{"compound": "ordered Ge₀.₅Si₀.₅S₂", "space_group": "#82", "system": "interstitial Ge (Geᵢ), in the growth limit that most favours this defect", "method": "r2SCAN with HSE06 band edges", "remark": "further charges may be stable", "formation energy E_f of the defect with charge -2 for a Fermi level at the top of the valence band [eV]": 7.82}
{"compound": "InSiP3", "space_group": "Pnma", "system": "interstitial H, in the growth that favours it most", "method": "r2SCAN with HSE06 band edges", "formation energy E_f of the defect with charge +1 for a Fermi level at the top of the valence band [eV]": 1.22, "formation energy E_f of the defect with charge -1 for a Fermi level at the top of the valence band [eV]": 1.85}
{"compound": "Ag₁₀Si₄O₁₃", "space_group": "#2", "system": "F substituting for O (FO), Wyckoff position 2i (0.02, 0.79, 0.12), chemical potentials set by the decomposition products", "method": "r2SCAN with HSE06 band edges", "formation energy E_f of the defect with charge +1 for a Fermi level at the top of the valence band [eV]": -0.10, "formation energy E_f of the defect with charge 0 for a Fermi level at the top of the valence band [eV]": 1.48, "formation energy E_f of the defect with charge -1 for a Fermi level at the top of the valence band [eV]": 3.85}
{"compound": "SrTeSe₃", "space_group": "#62", "system": "vacancy on the Te sublattice (VTe), in the growth limit that most favours this defect", "method": "r2SCAN+rVV10 with HSE06 band edges", "formation energy E_f of the defect with charge +2 for a Fermi level at the top of the valence band [eV]": 0.59, "formation energy E_f of the defect with charge +1 for a Fermi level at the top of the valence band [eV]": 0.89, "formation energy E_f of the defect with charge 0 for a Fermi level at the top of the valence band [eV]": 0.82, "formation energy E_f of the defect with charge -1 for a Fermi level at the top of the valence band [eV]": 1.86, "formation energy E_f of the defect with charge -2 for a Fermi level at the top of the valence band [eV]": 2.09, "formation energy E_f of the defect with charge -4 for a Fermi level at the top of the valence band [eV]": 2.57}
{"compound": "BaBPO5", "space_group": "P3221", "system": "Be on B's site, in the growth that favours it most", "method": "r2SCAN with HSE06 band edges", "remark": "further charges may be stable", "formation energy E_f of the defect with charge +1 for a Fermi level at the top of the valence band [eV]": 1.36, "formation energy E_f of the defect with charge 0 for a Fermi level at the top of the valence band [eV]": 1.10, "formation energy E_f of the defect with charge -1 for a Fermi level at the top of the valence band [eV]": 2.84}
{"compound": "K₃B₆O₁₀Br", "space_group": "#160", "system": "vacancy on the O sublattice (VO), 3a site, fractional coordinates 0, 0, 0.66, growth limit where the defect forms most readily", "method": "r2SCAN with HSE06 band edges", "remark": "further charges may be stable", "formation energy E_f of the defect with charge +2 for a Fermi level at the top of the valence band [eV]": -3.22, "formation energy E_f of the defect with charge +1 for a Fermi level at the top of the valence band [eV]": -0.08, "formation energy E_f of the defect with charge 0 for a Fermi level at the top of the valence band [eV]": 3.06}
{"compound": "ceria (CeO2)", "space_group": "Fm-3m", "system": "F on O's site, in the growth that favours it most", "method": "r2SCAN with HSE06 band edges", "remark": "further charges may be stable", "formation energy E_f of the defect with charge +1 for a Fermi level at the top of the valence band [eV]": -2.95, "formation energy E_f of the defect with charge 0 for a Fermi level at the top of the valence band [eV]": 0.11}
{"compound": "La4Si2O7Se3", "space_group": "I41/amd", "system": "interstitial H, in the growth that favours it most", "method": "r2SCAN with HSE06 band edges", "formation energy E_f of the defect with charge +1 for a Fermi level at the top of the valence band [eV]": -0.13, "formation energy E_f of the defect with charge -1 for a Fermi level at the top of the valence band [eV]": 3.79}
{"compound": "ordered PbZr₀.₅Ti₀.₅O₃", "space_group": "#160", "system": "P substituting for O (PO), 9b position, fractional coordinates 0.18, 0.82, 0.8, optimal growth conditions for forming the defect", "method": "r2SCAN with HSE06 band edges", "remark": "further charges may be stable", "formation energy E_f of the defect with charge +3 for a Fermi level at the top of the valence band [eV]": 0.29, "formation energy E_f of the defect with charge +2 for a Fermi level at the top of the valence band [eV]": 3.39, "formation energy E_f of the defect with charge +1 for a Fermi level at the top of the valence band [eV]": 5.43, "formation energy E_f of the defect with charge 0 for a Fermi level at the top of the valence band [eV]": 7.87, "formation energy E_f of the defect with charge -1 for a Fermi level at the top of the valence band [eV]": 9.50}
{"compound": "As₂SeS₂", "space_group": "#14", "system": "N substituting for Se (NSe), in the growth limit that most favours this defect", "method": "r2SCAN+rVV10 with HSE06 band edges", "formation energy E_f of the defect with charge +1 for a Fermi level at the top of the valence band [eV]": 3.00, "formation energy E_f of the defect with charge 0 for a Fermi level at the top of the valence band [eV]": 3.22, "formation energy E_f of the defect with charge -1 for a Fermi level at the top of the valence band [eV]": 3.83}
{"compound": "Zn2Sn2AsP3", "space_group": "C2", "system": "C on P's site, site 2b at 0 0.78 0.5, in the growth that favours it most", "method": "r2SCAN with HSE06 band edges", "formation energy E_f of the defect with charge 0 for a Fermi level at the top of the valence band [eV]": 2.92, "formation energy E_f of the defect with charge -1 for a Fermi level at the top of the valence band [eV]": 2.94}
{"compound": "Ag₃BiO₃", "space_group": "#80", "system": "Co substituting for Bi (CoBi), 8b (0.1, 0.78, 0.63), μ_i set by the competing phases the host would decompose into", "method": "r2SCAN with HSE06 band edges", "remark": "further charges may be stable", "formation energy E_f of the defect with charge +2 for a Fermi level at the top of the valence band [eV]": 2.52, "formation energy E_f of the defect with charge +1 for a Fermi level at the top of the valence band [eV]": 1.57, "formation energy E_f of the defect with charge 0 for a Fermi level at the top of the valence band [eV]": 1.91, "formation energy E_f of the defect with charge -1 for a Fermi level at the top of the valence band [eV]": 3.30, "formation energy E_f of the defect with charge -2 for a Fermi level at the top of the valence band [eV]": 6.13, "formation energy E_f of the defect with charge -3 for a Fermi level at the top of the valence band [eV]": 8.25}
{"compound": "InGa2As3", "space_group": "Cc", "system": "C on As's site, site 4a at 0.36 0.41 0.11, in the growth that favours it most", "method": "r2SCAN+rVV10 with HSE06 band edges", "formation energy E_f of the defect with charge 0 for a Fermi level at the top of the valence band [eV]": 2.30, "formation energy E_f of the defect with charge -1 for a Fermi level at the top of the valence band [eV]": 2.32}
{"compound": "BaTe (barium telluride)", "space_group": "#194", "system": "Sm substituting for Ba (SmBa), in the growth limit that most favours this defect", "method": "r2SCAN+rVV10 with HSE06 band edges", "remark": "further charges may be stable", "formation energy E_f of the defect with charge +1 for a Fermi level at the top of the valence band [eV]": -0.99, "formation energy E_f of the defect with charge -1 for a Fermi level at the top of the valence band [eV]": 2.78}
{"compound": "ordered Cd₀.₅Zn₀.₅Te", "space_group": "#160", "system": "In substituting for Cd (InCd), in the growth limit that most favours this defect", "method": "r2SCAN+rVV10 with HSE06 band edges", "remark": "further charges may be stable", "formation energy E_f of the defect with charge +1 for a Fermi level at the top of the valence band [eV]": -0.74, "formation energy E_f of the defect with charge -1 for a Fermi level at the top of the valence band [eV]": 2.58}
{"compound": "NaBS₂ (sodium metathioborate)", "space_group": "#167", "system": "B antisite on the S site (BS), 18e (0.88, 0, 0.25), under optimal growth conditions for forming this defect", "method": "r2SCAN with HSE06 band edges", "formation energy E_f of the defect with charge +2 for a Fermi level at the top of the valence band [eV]": 1.48, "formation energy E_f of the defect with charge +1 for a Fermi level at the top of the valence band [eV]": 2.05, "formation energy E_f of the defect with charge 0 for a Fermi level at the top of the valence band [eV]": 2.77, "formation energy E_f of the defect with charge -1 for a Fermi level at the top of the valence band [eV]": 4.67, "formation energy E_f of the defect with charge -2 for a Fermi level at the top of the valence band [eV]": 8.01, "formation energy E_f of the defect with charge -3 for a Fermi level at the top of the valence band [eV]": 12.03}
{"compound": "La₄Zr₃O₁₂", "space_group": "#1", "system": "vacancy on the La sublattice (VLa), 1a site, fractional coordinates 0.1, 0.27, 0.57, growth limit where the defect forms most readily", "method": "r2SCAN with HSE06 band edges", "remark": "further charges may be stable", "formation energy E_f of the defect with charge -3 for a Fermi level at the top of the valence band [eV]": 9.00}
{"compound": "Sr₃Al₂As₄", "space_group": "#15", "system": "vacancy on the Al sublattice (VAl), in the growth limit that most favours this defect", "method": "r2SCAN+rVV10 with HSE06 band edges", "remark": "further charges may be stable", "formation energy E_f of the defect with charge +3 for a Fermi level at the top of the valence band [eV]": 1.71, "formation energy E_f of the defect with charge +2 for a Fermi level at the top of the valence band [eV]": 1.87, "formation energy E_f of the defect with charge +1 for a Fermi level at the top of the valence band [eV]": 1.84, "formation energy E_f of the defect with charge 0 for a Fermi level at the top of the valence band [eV]": 2.51, "formation energy E_f of the defect with charge -1 for a Fermi level at the top of the valence band [eV]": 2.78, "formation energy E_f of the defect with charge -2 for a Fermi level at the top of the valence band [eV]": 3.34}
{"compound": "Cu2CdSnTe3S", "space_group": "Cm", "system": "Te vacancy, site 2a at 0.61 0 0.19, in the growth that favours it most", "method": "r2SCAN+rVV10 with HSE06 band edges", "remark": "further charges may be stable", "formation energy E_f of the defect with charge 0 for a Fermi level at the top of the valence band [eV]": 1.35}
{"compound": "orthorhombic antimony triselenide", "system": "H interstitial (Hᵢ), in the growth limit that most favours this defect", "method": "r2SCAN+rVV10 with HSE06 band edges", "formation energy E_f of the defect with charge +1 for a Fermi level at the top of the valence band [eV]": 0.37, "formation energy E_f of the defect with charge -1 for a Fermi level at the top of the valence band [eV]": 2.22}
{"compound": "Gd2S3-type yttria", "system": "F substituting for O (FO), Wyckoff position 4c at (0.03, 0.25, 0.39), growth conditions giving the defect its lowest formation energy", "method": "r2SCAN with HSE06 band edges", "formation energy E_f of the defect with charge +1 for a Fermi level at the top of the valence band [eV]": -3.85, "formation energy E_f of the defect with charge 0 for a Fermi level at the top of the valence band [eV]": 0.41}
{"compound": "oldhamite (calcium sulphide)", "system": "vacancy on the S sublattice (VS), in the growth limit that most favours this defect", "method": "r2SCAN with HSE06 band edges", "remark": "further charges may be stable", "formation energy E_f of the defect with charge +2 for a Fermi level at the top of the valence band [eV]": -3.91, "formation energy E_f of the defect with charge +1 for a Fermi level at the top of the valence band [eV]": -2.33, "formation energy E_f of the defect with charge 0 for a Fermi level at the top of the valence band [eV]": 0.46}
{"compound": "ordered Mg₀.₅Cd₀.₅Te", "space_group": "#8", "system": "Al substituting for Mg (AlMg), 2a site, fractional coordinates 0, 0, 0, growth limit where the defect forms most readily", "method": "r2SCAN+rVV10 with HSE06 band edges", "formation energy E_f of the defect with charge +1 for a Fermi level at the top of the valence band [eV]": -1.17, "formation energy E_f of the defect with charge 0 for a Fermi level at the top of the valence band [eV]": 1.18, "formation energy E_f of the defect with charge -1 for a Fermi level at the top of the valence band [eV]": 3.65}
{"compound": "ordered Mg₀.₇₅Hg₀.₂₅Se", "space_group": "#215", "system": "N substituting for Se (NSe), in the growth limit that most favours this defect", "method": "r2SCAN+rVV10 with HSE06 band edges", "remark": "further charges may be stable", "formation energy E_f of the defect with charge +3 for a Fermi level at the top of the valence band [eV]": 2.87, "formation energy E_f of the defect with charge +1 for a Fermi level at the top of the valence band [eV]": 3.42, "formation energy E_f of the defect with charge 0 for a Fermi level at the top of the valence band [eV]": 3.91, "formation energy E_f of the defect with charge -1 for a Fermi level at the top of the valence band [eV]": 4.44}